Simulation summary

- MnWO3 [R-3]: r2SCAN+U shifted to the HSE06 gap calculated absorption onset energy minus bandgap 0.34 eV, threshold energy for direct absorption of 10 per micrometer 1.60 eV, direct-transition absorption coefficient α(589 nm) 5.6 per μm, theoretical maximum power conversion efficiency of a 0.5 μm thick solar cell from direct absorption 16.4 %
- MnGaMoO6 [P4_2nm]: r2SCAN+U and HSE06 (remark: signs depend on the cell's orientation) piezoelectric stress coefficient e15 -0.29 C m⁻², piezoelectric stress coefficient e31 -0.16 C m⁻², piezoelectric stress coefficient e33 0.03 C m⁻²
- Cs2PuCl6 [P-3m1], +2.4% (11-20) biaxial strain: SCAN+rVV10 magnetization M 0.44 μB/atom
- BaTaO2N [P4/mmm], holes: HSE06 + SOC peak relaxation-time-normalized power factor at 300 K 33 ×10¹⁰ W/(m K² s), peak relaxation-time-normalized power factor at 600 K 99 ×10¹⁰ W/(m K² s), peak relaxation-time-normalized power factor at 900 K 160 ×10¹⁰ W/(m K² s)
- BaLa2In2O7 [P42/mnm]: r2SCAN meta-GGA clamped-ion dielectric permittivity ε(∞) 4.33, vibrational part of the static dielectric constant 17.9, refractive index n 2.08, double refraction 0.005, sub-bandgap reflectance 0.123, electronic polarizability α_e 23.1 Å³ per formula unit
- V2Rh5Pt [Amm2]: r2SCAN meta-GGA density of states at the Fermi level 0.58 per eV per atom
- CuIn4AlTe8 [P-42m]: PET-OMAD-S (machine-learned potential) lowest optical phonon frequency at Γ (imaginary shown as negative) 35.39 cm^-1, orientation-averaged phonon thermal conductivity at 300 K 1.829 W/m-K, κ_L perpendicular to c at 300 K 1.829 W/m-K, κ_L along the c axis at 300 K 1.831 W/m-K, average lattice thermal conductivity of the isotopically pure crystal at 300 K 1.843 W/m-K
- FePd12Ag3 [P4/mmm]: r2SCAN meta-GGA 3d-projected local density of states at the Fermi level per eV per iron atom 0.71, 4d-projected local density of states at the Fermi level per eV per palladium atom 1.01, 4d-projected local density of states at the Fermi level per eV per silver atom 0.090
- CoAsS [Pmn2_1], (110) slab: r2SCAN meta-GGA r2SCAN molecular adsorption energy of NH3 -1.09 eV
- Ba2Mg2Al15 [R-3m]: r2SCAN meta-GGA incompressibility 61 GPa
- LaYCoNiSe6 [R3]: PBEsol+DMFT maximum dynamically screened moment of a d shell in the paramagnetic state 0.416 μB, maximum short-time (τ = 0) d-shell moment 1.433 μB, quasiparticle mass enhancement factor m*/m_b 1.497
- Pt9In2Bi [P4/mmm]: r2SCAN meta-GGA absorption cross section per particle volume (C_abs/V) for a small sphere immersed in water, 400 to 700 nm 9.8 μm²/μm³, absorption cross section per particle volume (C_abs/V) for a small sphere immersed in water, 700 to 1350 nm 2.2 μm²/μm³
- GeAsSe (001) [Pnna]/MgCN2 (01-12) [R-3m] interface: r2SCAN+rVV10 with HSE06 band edges VBM of GeAsSe relative to MgCN2 0.22 eV, CBM of GeAsSe relative to MgCN2 -2.53 eV
- Na3Ca2RhO6 [C2/m]: r2SCAN meta-GGA convex hull distance ΔE_hull 16 meV atom⁻¹, cohesion energy 4.48 eV per atom, crystallographic density D_x 3.86 g cm⁻³
- RbCoTc2O8 [P-3]: HSE06 hybrid DFT size of the largest magnetic moment inside any cobalt atomic sphere 2.59 μB, size of the largest magnetic moment inside any technetium atomic sphere 0.20 μB
- Ca2AuGa2 [C2/m]: r2SCAN meta-GGA absorption cross section per particle volume (C_abs/V) for a small sphere immersed in water, 400 to 700 nm 25 μm²/μm³, absorption cross section per particle volume (C_abs/V) for a small sphere immersed in water, 700 to 1350 nm 6.7 μm²/μm³
- SrGd2O4 [Pnma]: GGA-PBEsol static dielectric constant ε_0 24.2
- Ca3GaN3 [P63/m]: r2SCAN shifted to the HSE06 gap calculated absorption onset energy minus bandgap 0.43 eV, threshold energy for direct absorption of 10 per micrometer 3.05 eV, direct-transition absorption coefficient α(589 nm) 0.00 per μm, theoretical maximum power conversion efficiency of a 0.5 μm thick solar cell from direct absorption 13.1 %
- Ni4B3–6H-SiC (000-1) interface: r2SCAN with HSE06 band edges (remark: this method failed its lab check) Schottky barrier Φ_n 0.92 eV, Schottky barrier Φ_p 1.99 eV
- LaRh3B [Pm-3m]: r2SCAN meta-GGA EFG tensor eigenvalue V_zz for La 0.00 ×10²¹ V/m², EFG tensor eigenvalue V_zz for Rh -5.33 ×10²¹ V/m², electric field gradient asymmetry η at the rhodium nucleus 0.00, EFG tensor eigenvalue V_zz for B 0.00 ×10²¹ V/m²
- PuI2Cl [Immm]: r2SCAN+rVV10 volume per atom 40.1 Å³/atom
- tetragonal MoGe2: r2SCAN meta-GGA plasma energy ħω_p along a 2.0 eV, ħω_p,c 2.5 eV
- Rb4AgZn3F12 [Im-3m]: r2SCAN meta-GGA density of states at the Fermi level 0.24 per eV per atom
- NbV4In [F-43m]: r2SCAN meta-GGA absorption cross section per particle volume (C_abs/V) for a small sphere immersed in water, 400 to 700 nm 12 μm²/μm³, absorption cross section per particle volume (C_abs/V) for a small sphere immersed in water, 700 to 1350 nm 3.9 μm²/μm³
- ZnMnIn4S8 [Cm]: r2SCAN+rVV10 magnetization M 0.00 μB/atom
- Ba3Au4In4 [Immm], (001) slab, Au termination above 2 In: r2SCAN meta-GGA mean tensile surface stress (τ_11 + τ_22)/2 -0.5 N/m
- YRuCu [Cmcm]: r2SCAN meta-GGA ΔE_f -0.21 eV per atom
- K3TaSeTe3 [R3m], +2.4% [1-100] uniaxial strain: HSE06 hybrid DFT calculated E_g 2.04 eV
- NdCuS2 [P2_1/c], S vacancy (V_S), at (0.41, 0.12, 0.72) on a 4e lattice site: r2SCAN with HSE06 band edges photoluminescence linewidth at 300 K for recombination of a valence-band hole with the defect in charge state +1 0.38 eV
- Y4N2Te2Se [C2/m]: r2SCAN meta-GGA convex hull distance ΔE_hull 48 meV atom⁻¹, cohesion energy 5.55 eV per atom, crystallographic density D_x 5.45 g cm⁻³, SOC-corrected formation energy -1.867 eV per atom
- Sc6PdAs2S3 [C2/m]: r2SCAN meta-GGA Sc–S nearest-neighbor distance 2.59 Å, Sc–As nearest-neighbor distance 2.68 Å, Sc–Pd nearest-neighbor distance 2.70 Å
- C14 MoBe2 [P6_3/mmc]: r2SCAN meta-GGA one-dimensional rms displacement of Mo atoms at 0 K 0.030 Å, one-dimensional rms displacement of Be atoms at 0 K 0.062 Å